Calculated properties

DFT-HSE06 predicts that the H interstitial next to the F interstitial in monoclinic zirconium(IV) oxide [P2₁/c] (remark: F_i–H_i can rearrange into a lower defect; F_i can rearrange into a lower defect) has a binding energy of the complex for Fᵢ′ + Hᵢ• → (Fᵢ–Hᵢ)× (energy released on pairing) of 0.65 eV and a binding energy of the complex for Fᵢ′ + Hᵢ′ → (Fᵢ–Hᵢ)′′ (energy released on pairing) of -0.07 eV.
DFT-r2SCAN gives Zr replacing Al next to Si replacing Al in alpha-aluminum(III) oxide (remark: some electrons of Si_Al–Zr_Al(-3) may be the host's own; some electrons of Si_Al(-2) may be the host's own) a binding energy of the complex for Si_Al′′ + Zr_Al′ → (Si_Al–Zr_Al)′′′ (energy released on pairing) of 1.81 eV.
DFT-r2SCAN gives P replacing Si next to C replacing O in quartz (silicon(IV) oxide) [P3₂21] a binding energy of the complex for C_O′ + P_Si• → (C_O–P_Si)× (energy released on pairing) of 2.52 eV.
DFT-r2SCAN predicts that N replacing O next to Ga replacing Ge in argutite (germanium(IV) oxide) has a binding energy of the complex for Ga_Ge′ + N_O× → (Ga_Ge–N_O)′ (energy released on pairing) of -0.18 eV and a binding energy of the complex for Ga_Ge′ + N_O′ → (Ga_Ge–N_O)′′ (energy released on pairing) of -0.83 eV.